First-principles data

Task: estimate the optPBE-vdW result for Pd$_{2}$Te (P6$_{3}$/mmc, no. 194).
Answer: formation enthalpy -0.20 eV per atom

Task: estimate the r2SCAN result for Fr$_{2}$ThO$_{3}$ (C2/m, no. 12).
Answer: E$_{hull}$ 34 meV per atom, D$_{calc}$ 8.59 g/cm^3 and formation energy per atom including spin-orbit coupling -2.609 eV per atom

Task: estimate the r2SCAN+U result for ZnV$_{3}$O$_{8}$ (Iba2, no. 45).
Answer: Curie point 2.8 K, molecular-field ordering temperature 4.5 K, Curie–Weiss θ 4.5 K, magnon bandwidth 4.6 meV, magnon stiffness constant D 7.8 meV Å² and micromagnetic exchange constant 0.02 pJ/m

Task: estimate the r2SCAN result for Cs3HgH5 (I4/mcm).
Answer: energy offset between the first and second valence bands 0.84 eV

Task: estimate the HSE06 result for CsKTlBi (F$\bar{4}$3m, no. 216).
Answer: computed E$_{g}$ 0.15 eV

Task: estimate the r2SCAN result for InTi$_{4}$N$_{2}$S (P$\bar{6}$m2, no. 187).
Answer: N quadrupolar coupling constant C$_{Q}$ (absolute value) 0.024 MHz, highest-frequency N NQR line 0.018 MHz, V$_{zz}$(S) 3.22 ×10²¹ V/m², sulfur electric field gradient (EFG) asymmetry parameter 0.00, S quadrupolar coupling constant C$_{Q}$ (absolute value) 5.40 MHz and highest-frequency S NQR line 2.70 MHz

Q: What does r2SCAN+U+rVV10 give for CsTi$_{2}$Cl$_{7}$ (P2$_{1}$/m, no. 11)?
A: The shear modulus μ is 9.4 GPa, the elastic modulus (E) is 23.8 GPa, the transverse contraction ratio is 0.27, the D$_{calc}$ is 2.99 g/cm^3, the bulk modulus −V(∂P/∂V) is 16.9 GPa and the universal elastic anisotropy index is 0.58.

Q: What does LDA give for Ba3CaPb2O8 (P-3m1) (remark: doubtful: it includes the strain energy of another functional's geometry)?
A: The formation enthalpy is -2.16 eV per atom.

Task: estimate the r2SCAN result for SrBi2O6 (P-31m).
Answer: formation enthalpy -1.49 eV per atom

Q: What does r2SCAN give for BaIrAl$_{2}$ (Cmcm, no. 63)?
A: The density of states at the Fermi level with spin-orbit coupling is 0.43 per eV per atom.

Task: estimate the HSE06 result for a (110)-oriented surface of SrSn$_{2}$Te$_{3}$ (Pmc2$_{1}$, no. 26) (8.0 Å slab).
Answer: computed smallest valence-to-conduction band gap at the same k-point 1.392 eV

Task: estimate the r2SCAN result for Sr$_{4}$Hg$_{3}$Sb (I4/mmm, no. 139).
Answer: bulk elastic modulus 34 GPa

Q: What does r2SCAN+rVV10 with HSE06 band edges give for the ScPO$_{4}$(100)/Au(111) interface?
A: The n-type barrier height is 2.56 eV.

Q: What does HSE06 give for Pb on Tl's site in TlNdS2 (R-3m) (remark: further charges may be stable; 4f levels left out)?
A: The transition level (+/−) above E$_{v}$ is 1.77 eV and the transition level (+/−) below E$_{c}$ is 0.39 eV.

Task: estimate the r2SCAN+U result for Li$_{4}$NiMoO$_{6}$ (C2, no. 5).
Answer: DOS effective mass m$_{d}$* of the conduction band 2.4 mₑ, N$_{C}$ (300 K) 9.2e+19 cm^-3, splitting between the lowest CB and the next like-spin CB 0.21 eV, energy separation to the opposite-spin conduction band minimum 0.09 eV, effective hole mass 2.7 mₑ and density of states effective mass of holes 2.2 mₑ

Task: estimate the HSE06 result for Sr16Ru15O48 (P-1).
Answer: computed energy gap for one spin direction 1.43 eV